Calculated properties

## orthorhombic Ge1 Ni1 U1 (#62)
DFT-r2SCAN results
cell volume: 214.9 Å³
number of atoms in the cell: 12

## ScTa (P4/mmm)
AM05 results
cell volume (Z = 1): 38.91 Å³
volume per atom: 19.46 Å³

## triclinic Mg4 S5 Se3 Zn4 (#1)
DFT-PBEsol results
unit cell volume: 353.1 Å³
number of formula units Z: 1

## monoclinic Cd2 Pb1 Se2 Te2 Zn1 (#8)
DFT-PBEsol results
volume of the unit cell: 482.0 Å³
number of formula units Z: 2
volume per atom: 30.13 Å³

## rock-salt NiO
DFT-PBE results
remark: doubtful
cell volume V: 72.01 Å³
number of atoms in the cell: 8
volume per atom: 9.001 Å³

## 1T-NbS2 (P-3m1)
r²SCAN+rVV10 results
cell volume: 58.35 Å³
number of formula units Z: 1

## monoclinic C1 Mo2 N2 Ti1 (#8)
DFT-HSE06 results
conventional cell volume (Z = 2): 117.4 Å³

## rhombohedral As1 Br1 Mg2 (#160)
DFT-r2SCAN results
volume of the conventional unit cell (hexagonal axes, 12 atoms): 344.5 Å³

## reidite (ZrSiO4) (#88)
rigid-ion Morse (force field) results
unit cell volume: 238.4 Å³
number of atoms in the cell: 24

## monoclinic ordered ZnIn0.5Al1.5O4 (#8)
DFT-PBE results
cell volume V (28 atoms): 302.5 Å³
volume per atom: 10.80 Å³

## BiCuSn3Se5 (P3m1)
DFT-r2SCAN results
cell volume V: 262.5 Å³
number of formula units Z: 1

## tetragonal Cs1 I5 Pb2 (#140)
DFT (LDA) results
cell volume (Z = 4): 1189 Å³
volume per atom: 37.15 Å³

## orthorhombic In2 N5 Sc2 Y1 (#71)
DFT-PBEsol results
unit cell volume (20 atoms): 248.1 Å³
volume per atom: 12.41 Å³

## monoclinic In1 Zn1 (#12)
DFT-HSE06 results
volume of the unit cell (4 atoms): 84.76 Å³

## monoclinic Ag2 S6 Sc2 Sn1 (#12)
r²SCAN+rVV10 results
volume of the conventional unit cell (Z = 2): 454.0 Å³

## monoclinic Ge1 S5 Te1 Zr2 (#8)
r²SCAN+rVV10 results
unit-cell volume: 445.2 Å³
number of formula units Z: 2
volume per atom: 24.73 Å³

## BaSrZr2N4 (R-3m)
DFT-r2SCAN results
unit cell volume (hexagonal axes, 24 atoms): 365.8 Å³

## rhombohedral Mg5 Pb1 (#155)
DFT (LDA) results
cell volume V (hexagonal axes, 18 atoms): 404.8 Å³

## monoclinic O6 Os1 Rb2 Tl3 (#12)
DFT-r2SCAN results
unit-cell volume: 449.0 Å³
number of formula units Z: 2

## monoclinic C6H8N2O4S (#11)
r²SCAN+D4 results
cell volume (42 atoms): 422.7 Å³

## orthorhombic Pt1 Pu2 (#62)
MACE-MPA-0 (machine-learned potential) results
unit cell volume: 296.2 Å³
number of formula units Z: 4

## tetragonal Ge1 Te2 (#140)
DFT-PBEsol results
unit cell volume (Z = 4): 320.5 Å³

## CrV3 (P4/nmm)
DFT-r2SCAN results
unit cell volume: 101.7 Å³
number of atoms in the cell: 8

## orthorhombic Co2 Ni3 (#65)
BEEF-vdW results
volume of the conventional unit cell: 112.2 Å³
number of atoms in the cell: 10
volume per atom: 11.22 Å³